formula, space group, case, experimental value, method, remark, result
NaCa2TcO5, Immm, -, -, hybrid DFT (HSE06), -, computed band gap 0.00 eV
LaMgPd(10-10) slab, P-62m, La termination above Pd, -, DFT (r2SCAN), -, out-of-plane displacement of outer lanthanum atoms (positive away from the slab centre) -0.17 Å
P42/mnm MoO2(001) on Pnma Mg2SiO4(010), -, -, -, r²SCAN+rVV10, -, shortest nearest-neighbour distance across the interface 1.94 Å; interface dipole Δ 0.79 eV
amorphous Al40O60 (at.%), -, Ce substituting for Al, -, hybrid DFT (HSE06), this method failed its lab check; a learned potential made the glass; the carrier often lies away from the defect; often metastable, site-to-site standard deviation of the ε(0/-1) transition level relative to the valence band maximum 0.36 eV
half-Heusler PdSbSc, -, "+1.5% biaxial strain in the (001) plane, other dimensions held", -, DFT-PBEsol, -, computed smallest direct gap 1.114 eV
CaGaO5Sb, C2/c, -, -, DFT (r2SCAN), -, energy above the ground-state hull 0.0 meV per atom; cohesive energy 4.98 eV/atom; crystal density 5.07 g cm⁻³; formation energy with SOC -2.269 eV/atom
pyrochlore Ca2Ta2O7(110)/cubic ScNiSb(110) stack, -, -, -, r²SCAN+rVV10 with HSE06 band edges, -, VBM of Ca2Ta2O7 relative to ScNiSb -3.43 eV; CBM of Ca2Ta2O7 relative to ScNiSb -0.08 eV
CeRb3Se8Tb3, R-3m, -, -, r²SCAN+rVV10 shifted to the HSE06 gap, -, n∞ 2.27; electronic part of the relative permittivity (εel) 5.17; refractive index at 589 nm 2.52; long-wavelength birefringence 0.204; optical birefringence at 589 nm 0.383; direct absorption edge (α = 1 μm⁻¹) 2.35 eV
Al7AuLa2, P-4m2, -, -, DFT-PBEsol, -, bulk modulus K 81 GPa
Co3La2, Immm, -, -, DFT (r2SCAN), -, mean Bader charge on lanthanum atoms 1.09 e; mean Bader charge on cobalt atoms -0.73 e
Ag3F8, P21/c, -, -, DFT (r2SCAN), -, crystal density 5.28 g cm⁻³; energy above the lowest-energy combination of other phases -5 meV per atom; cohesive energy 2.63 eV/atom
RbTl2I3, I4/mmm, -, -, r²SCAN+rVV10, -, in-plane (ab) hole effective mass 0.44 m₀; mh* (∥ c) 3.4 m₀
MgSnSTe, Amm2, -, -, DFT (LDA), -, electronic density of states near the Fermi level (within about 0.2 eV) 0.042 states/eV per atom
NbSc3, I4/mmm, -, -, DFT (r2SCAN), -, DOS at EF 0.79 per eV per atom
Sb2Te3, C2/m, -, "Sb2Te3 (phase not stated): band gap 0.3 eV (approximate value, p-type)", GW (G0W0@r²SCAN), -, computed band gap 0.53 eV
Mo3B4, Immm, -, -, DFT-PBEsol, without LO-TO splitting, highest-frequency Γ mode without LO–TO splitting 785 cm⁻¹
MnPd5Zn2, I4/mmm, -, -, DFT (r2SCAN), -, net spin moment 0.00 μ_B/atom
FePd6Y, P4/mmm, -, -, r²SCAN with spin–orbit coupling, -, orbital moment of Fe for a-axis magnetisation 0.050 μB
O3SiSr, R-3m, -, -, Boltzmann equation in r²SCAN, -, "fraction of the phonon thermal conductivity carried by interband tunneling at room temperature (r2SCAN BTE) 6.47 %; lattice thermal conductivity anisotropy κ_max/κ_min at room temperature (r2SCAN) 1.2; κ_lat along the lowest-conductivity axis (T = 300 K, r²SCAN) 7.60 W/mK; mode-averaged phonon linewidth normalized by frequency at room temperature with the r2SCAN meta-GGA 1.8 %; κl,avg (300 K, phonon BTE, r2SCAN) 8.10 W/mK"
CoO6Sr2Y, I4/mmm, -, -, r²SCAN+U, -, average QTAIM atomic volume of Sr 16.6 Å3; average QTAIM atomic volume of Y 11.3 Å3; average QTAIM atomic volume of Co 6.2 Å3; average QTAIM atomic volume of O 13.1 Å3
CaMoO4, C2/m, valence-band holes, -, HSE06 with spin–orbit coupling, "The holes are so heavy that they may hop rather than move in bands, which the calculation assumes", "Seebeck coefficient (1e+18 cm⁻³ doping, 600 K) 832 μV/K; Seebeck coefficient (1e+19 cm⁻³ doping, 600 K) 633 μV/K; Seebeck coefficient (1e+20 cm⁻³ doping, 600 K) 435 μV/K; Seebeck coefficient (1e+21 cm⁻³ doping, 600 K) 242 μV/K"
monoclinic ZnAs2(100) with a tetragonal Pb2ZrTiO6(110) [perovskite (100)] overlayer, -, -, -, r²SCAN+rVV10, -, shortest nearest-neighbour distance across the interface 1.79 Å
ordered LiBaSb0.5As0.5, P-6m2, C substituting for As, -, r²SCAN+rVV10 with HSE06 band edges, -, ZPL for capture of a valence-band hole (initial charge state -1) 0.83 eV; Franck–Condon relaxation energy on hole trapping by the -1 charge state 0.36 eV; average phonon energy ⟨ħω⟩ for hole trapping at a defect of charge -1 25 meV; lower bound on the electron–phonon coupling strength (Huang–Rhys S) for hole capture at defect charge -1 14.0; classical activation barrier to radiationless hole capture at a centre of charge -1 0.16 eV; peak emission energy Eem for hole capture at charge -1 (if radiative) 0.47 eV
In8La2Pt, P4/mmm, -, -, DFT (r2SCAN), -, "bare intraband plasma frequency ħω_p 4.49 eV; minimum principal-axis bare plasma energy ħω_p,min 3.20 eV; lowest-energy plasmon 11.84 eV; −ε1/ε2 at 633 nm 0.41; solar absorptivity of the opaque material 32 %; luminous transmittance T_lum for a 10 nm thin film 19 %"
ordered MoIn0.5Ga0.5O4, Imm2, -, -, WC, -, net spin moment 0.15 μ_B/atom
ordered CdSiAs1.5P0.5, C2, valence-band holes, -, r²SCAN with spin–orbit coupling, -, "Seebeck coefficient (1e+18 cm⁻³ doping, 600 K) 553 μV/K; Seebeck coefficient (1e+19 cm⁻³ doping, 600 K) 363 μV/K; Seebeck coefficient (1e+20 cm⁻³ doping, 600 K) 214 μV/K; Seebeck coefficient (1e+21 cm⁻³ doping, 600 K) 112 μV/K"
InMg3Pd, C2/m, -, -, DFT (r2SCAN), -, DOS at EF 0.25 per eV per atom
CsLaSe2, R-3m, -, -, hybrid DFT (HSE06), -, computed smallest direct gap 3.305 eV
F7PSn, P1, -, -, r²SCAN and r²SCAN+rVV10, signs depend on the cell's orientation, electronic contribution to the electro-optic coefficient r11 -0.21 pm/V; electronic contribution to the electro-optic coefficient r31 0.08 pm/V; electronic contribution to the electro-optic coefficient r13 0.06 pm/V; electronic contribution to the electro-optic coefficient r53 0.08 pm/V; electronic contribution to the electro-optic coefficient r51 0.06 pm/V; electronic contribution to the electro-optic coefficient r33 -0.13 pm/V
Cd4S2SeTe, P3m1, -2% uniaxial strain along [0001], -, DFT (r2SCAN), -, V/N 28.4 A^3/atom
Al2MgO4, I41/amd, "Pt substituting for Al, 1 in 8", -, PBEsol+SOC, -, total magnetic moment per cell 0.968 μB; largest atomic spin magnetic moment 0.536 μB; maximum magnitude of the site-projected orbital moment 0.037 μB
AlAsCdSe, R3m, "Se-site vacancy, in the growth that favours it most", -, r²SCAN+rVV10 with HSE06 band edges, -, midgap formation energy 1.11 eV